Calculated properties

| crystal | symmetry | method | result |
|---|---|---|---|
| rhombohedral Ga7P3Sb4 | R3m, rhombohedral | DFT (PBEsol) | unit cell volume (hexagonal axes) 1042 Å³; number of atoms in the cell 42 |
| orthorhombic In2Ga2P3Bi | Cmm2, orthorhombic | DFT-LDA | unit cell volume (Z = 2) 394.9 Å³; volume per atom 24.68 Å³ |